Simulation summary

We ran r2SCAN with spin–orbit coupling on Hf3PN6 (Cmc21) (remark: The undoped crystal's own electrons and holes change the coefficient by 10 μV/K or more up to 10²¹ per cm³ at 300 K, up to 10²¹ at 600 K and up to 10²¹ at 900 K, and the second set's often at heavier doping and lower temperature too. Those values, of which some even have their sign reversed, hang on the overlap, and on giving electrons and holes the same relaxation time. r2SCAN can close a real gap. HSE06 gives these bands no gap) and found that its equilibrium electron-hole pair density of the undoped crystal at 300 K is 4.1e+21 per cm³, its equilibrium electron-hole pair density of the undoped crystal at 600 K is 4.1e+21 per cm³ and its equilibrium electron-hole pair density of the undoped crystal at 900 K is 4.1e+21 per cm³. We ran r2SCAN+rVV10 on Y3ScTe6 (R-3) and found that its electron density-of-states effective mass is 6.1 mₑ, its NC (300 K) is 3.8e+20 per cm³, its energy separation between the two lowest conduction bands is 0.00 eV, its hole effective mass is 0.67 mₑ, its hole DOS effective mass is 1.2 mₑ and its valence band effective density of states Nv at 300 K is 3.1e+19 per cm³. We ran r2SCAN+U+rVV10 on CoOF3 (C2/m) and found that its magnetic moment per atom is 0.00 μ_B/atom. We ran LDA on Sb2Ga2Al3As7 (R3m) (remark: doubtful: it includes the strain energy of another functional's geometry) and found that its E_form is -0.11 eV atom⁻¹. When interstitial H in In3AlSb4 (P-43m) (in the growth that favours it most) is calculated with r2SCAN+rVV10 with HSE06 band edges, the formation energy for EF in the middle of the band gap is 1.85 eV. When La2C (P4/mmm) is calculated with PBEsol, the volume is 25.1 Å^3/atom. We ran r2SCAN+rVV10 on the (10-1) surface of InPSe2S2 (C2) (ending in half a plane of Se over S) and found that its direction-averaged surface stress (tensile positive) is 0.2 N/m. When CuFr2AsCl6 (Fm-3m) is calculated with r2SCAN+rVV10, the avg. Bader vol. (Fr) is 36.6 Å³, the avg. Bader vol. (Cu) is 12.2 Å³, the avg. Bader vol. (As) is 15.0 Å³ and the avg. Bader vol. (Cl) is 26.8 Å³. When a (0001)-oriented surface of Ag15Sr2Na2 (R-3m) is calculated with PBEsol, the specific surface energy is 0.81 J/m2. We ran r2SCAN on LaMgNiGe2 (P4/nmm) and found that its reflectance at a wavelength of 450 nm is 47 %, its reflectance at a wavelength of 550 nm is 52 %, its reflectance at a wavelength of 633 nm is 50 % and its reflectance at a wavelength of 650 nm is 50 %. When ScIr2Sn2 (Pmmn) is calculated with r2SCAN, the modulus of rigidity (G) is 66.2 GPa, the modulus of elasticity is 173 GPa, the transverse contraction ratio is 0.31, the D_calc is 11.5 g/cc, the bulk modulus of elasticity is 152 GPa and the universal anisotropy factor AU is 0.12. When NiS(11-20) (R3m) on a Rb2CaH4(001) (I4/mmm) substrate is calculated with r2SCAN+rVV10, the shortest distance across the interface is 1.49 angstrom and the interface dipole potential is 2.13 eV. When AlLu (Pm-3m) (-0.8% uniaxial strain along [001]) is calculated with r2SCAN, the volume is 21.3 Å^3/atom. When AuNbTa2 (P4/mmm) is calculated with r2SCAN, the maximum ρλ over the transport axes is 9.69 ×10⁻¹⁶ Ω m². When Sr2SnO9P2 (C2/c) (at 600 K) is calculated with r2SCAN, the upper cut-off frequency enclosing 50% of the integrated spectral thermal conductivity κ(ω) for 100 nm grains is 86 cm-1 and the upper cut-off frequency enclosing 90% of the integrated spectral thermal conductivity κ(ω) for 100 nm grains is 616 cm-1. When ZnIr3La2P4 (P-4m2) is calculated with r2SCAN, the D_calc is 10 g/cc.